tetragonal BiAlO3 (No. 99); rev-vdW-DF2; cell volume (Z = 1): 59.54 Å³; volume per atom: 11.91 Å³
orthorhombic Ca3Ag2Au (No. 65); DFT-r2SCAN; cell volume: 294.0 Å³; number of formula units Z: 2
ilmenite-type NaNbO3 (No. 148); SOGGA11; cell volume (hexagonal axes, Z = 6): 415.1 Å³
tetragonal AlTaO4 (No. 109); DFT-r2SCAN; cell volume (24 atoms): 247.4 Å³
trigonal ZrSnS2Te2 (No. 156); DFT (LDA); cell volume (Z = 1): 152.5 Å³; volume per atom: 25.41 Å³
monoclinic Fe4Te5 (No. 13); DFT-r2SCAN; cell volume (Z = 2): 520.2 Å³
rhombohedral ZnBiAsSe (No. 160); optB88-vdW; cell volume (hexagonal axes, Z = 3): 359.3 Å³; volume per atom: 29.94 Å³
Fr2TlBr4 (I4/mmm); r²SCAN+rVV10; cell volume: 590.5 Å³; number of atoms in the cell: 14
orthorhombic BaSe3 (No. 63); optB86b-vdW; cell volume (16 atoms): 519.4 Å³; volume per atom: 32.46 Å³
HfMnFe6Al4 (C2/m); DFT-PBEsol; cell volume: 286.0 Å³; number of formula units Z: 2
hexagonal Rh2BiSb (No. 187); DFT-PBEsol; cell volume (4 atoms): 78.84 Å³
monoclinic TaWMoP3 (No. 8); DFT-PBEsol; cell volume (Z = 2): 175.2 Å³
Ag2GeAsSe4 (P1); DFT-r2SCAN; cell volume (Z = 1): 181.0 Å³; volume per atom: 22.63 Å³
orthorhombic WMoIrNi (No. 47); DFT-PBEsol; cell volume: 55.11 Å³; number of formula units Z: 1
cubic CsTe2O6 (No. 227); DFT-r2SCAN; cell volume (Z = 8): 1140 Å³
hexagonal La3RhPd2In3 (No. 189); DFT-r2SCAN; cell volume: 215.5 Å³; number of atoms in the cell: 9
rhombohedral SrMgS2O8 (No. 148); DFT-r2SCAN; cell volume (hexagonal axes): 422.9 Å³; number of atoms in the cell: 36
MgHgSe2 (Cc); DFT-HSE06; cell volume: 890.7 Å³; number of atoms in the cell: 32; volume per atom: 27.83 Å³
triclinic MgSb2O2(PO4)2 (No. 1); DFT-r2SCAN; cell volume (15 atoms): 209.8 Å³
tetragonal U2O2TeS (No. 99); DFT-r2SCAN; cell volume (Z = 1): 116.7 Å³; volume per atom: 19.45 Å³
rhombohedral WRuPd (No. 166); DFT-PBEsol; cell volume (hexagonal axes, 18 atoms): 260.8 Å³
rhombohedral Ba3H5Cl (No. 160); r²SCAN+rVV10; cell volume (hexagonal axes): 557.5 Å³; number of formula units Z: 3; volume per atom: 20.65 Å³
tetragonal SrMgO2 (No. 129); r²SCAN-L; cell volume: 109.1 Å³; number of formula units Z: 2
tetragonal PtRhAl2 (No. 119); r²SCAN+rVV10; cell volume: 111.8 Å³; number of atoms in the cell: 8; volume per atom: 13.97 Å³
hexagonal BaMg6Ag4 (No. 187); DFT-PBEsol; cell volume (Z = 1): 244.2 Å³; volume per atom: 22.20 Å³
Bi2ScO4Br (P4/mmm); DFT-r2SCAN; cell volume: 131.8 Å³; number of atoms in the cell: 8; volume per atom: 16.48 Å³
trigonal SnGe6Si (No. 156); PET-MAD-S 1.6 (machine-learned potential); cell volume: 192.5 Å³; number of formula units Z: 1
monoclinic ZnV3O8 (No. 8); r²SCAN+U; cell volume (Z = 2): 274.8 Å³
cubic Sc3ZnO (No. 221); DFT-PBEsol; cell volume: 80.15 Å³; number of atoms in the cell: 5
CsDyS2 (P63/mmc); DFT-PBEsol; cell volume (Z = 2): 222.7 Å³
triclinic YPd7Au4 (No. 2); DFT-r2SCAN; cell volume (12 atoms): 198.5 Å³; volume per atom: 16.54 Å³
hexagonal BaCdTl (No. 189); DFT-r2SCAN; cell volume (Z = 3): 297.0 Å³; volume per atom: 33.00 Å³